Computed values

With r2SCAN, we obtain for BaRuAuP (space group P4/nmm) a per-atom electron population of the occupied P(3p) states of 3.8 and a band center ε_3p − EF of occupied P states of -4.32 eV.
Calculations on Pd7AgAs2 (space group I4/mmm, no. 139) with r2SCAN yield a volume of 16.2 Å³/atom.